{"formula": "AlBaGeH", "sg": "No. 156", "case": "(0001) biaxial strain, ε = -1%", "xc": "PBEsol on HSE06 bands + spin-orbit coupling", "electron mobility averaged over all directions at 300 K [cm2/V·s]": 122.6, "electron mobility (strain-plane average, 300 K) [cm2/V·s]": 160.5, "μn (300 K, normal to strain plane) [cm2/V·s]": 46.72, "μh (300 K, directional average) [cm2/V·s]": 173.2, "μh (strain-plane average, 300 K) [cm2/V·s]": 220.3, "p-type carrier mobility at 300 K, perpendicular to the plane of applied strain [cm2/V·s]": 78.95}